Calculated properties

compound  space group  theory  result
MnSnTe₄  #10  r2SCAN+rVV10  ΔE_hull 55 meV/atom; cohesive energy (E_coh) 3.07 eV/atom; DOS at EF 0.48 per eV per atom; unrenormalised electronic heat capacity coefficient 6.78 mJ/(mol K²); density 6.41 g/cm³; ΔEf with SOC -0.254 eV/atom
InIrZr  #189  DFT-r2SCAN  ΔE_hull 4 meV/atom; cohesive energy (E_coh) 5.80 eV/atom; DOS at EF 0.29 per eV per atom; unrenormalised electronic heat capacity coefficient 2.07 mJ/(mol K²); density 11.68 g/cm³; ΔEf with SOC -0.727 eV/atom
BiTeY₂  #166  r2SCAN+rVV10  ΔE_hull 8 meV/atom; cohesive energy (E_coh) 4.80 eV/atom; DOS at EF 0.40 per eV per atom; unrenormalised electronic heat capacity coefficient 3.76 mJ/(mol K²); density 7.10 g/cm³; ΔEf with SOC -1.349 eV/atom
MgHf6In  P4/mmm  DFT-r2SCAN  ΔE_hull 51 meV/atom; cohesive energy (E_coh) 5.33 eV/atom; DOS at EF 0.89 per eV per atom; unrenormalised electronic heat capacity coefficient 16.72 mJ/(mol K²); density 11.67 g/cm³; ΔEf with SOC -0.040 eV/atom
Al₉Pt₄Sc₁₁  #65  DFT-r2SCAN  ΔE_hull 5 meV/atom; cohesive energy (E_coh) 4.97 eV/atom; DOS at EF 0.43 per eV per atom; unrenormalised electronic heat capacity coefficient 24.5 mJ/(mol K²); density 5.53 g/cm³; ΔEf with SOC -0.823 eV/atom
Zr6AgO  P-1  DFT-r2SCAN  ΔE_hull 109 meV/atom; cohesive energy (E_coh) 5.67 eV/atom; DOS at EF 0.85 per eV per atom; unrenormalised electronic heat capacity coefficient 16.00 mJ/(mol K²); density 6.98 g/cm³
NiPdCu2  P4/mmm  DFT-r2SCAN  ΔE_hull 86 meV/atom; cohesive energy (E_coh) 4.13 eV/atom; DOS at EF 0.58 per eV per atom; unrenormalised electronic heat capacity coefficient 5.52 mJ/(mol K²); density 10.02 g/cm³
LaPd₄Pt  #65  DFT-r2SCAN  ΔE_hull 0.0 meV/atom; cohesive energy (E_coh) 4.99 eV/atom; DOS at EF 0.77 per eV per atom; unrenormalised electronic heat capacity coefficient 10.92 mJ/(mol K²); density 11.4 g/cm³; ΔEf with SOC -0.651 eV/atom